leonardsenite (MgAlF5·2H2O)
functional: DFT-r2SCAN
upper limit of the phonon spectrum: 3716 1/cm
zone-center wavenumber ν_LO of the highest longitudinal mode: 3716 1/cm
mean phonon frequency: 768 1/cm
θ_D (from mean phonon frequency): 1473 K
maximum phonon gap width Δω_max: 1890 1/cm
ZPE: 142.8 meV per atom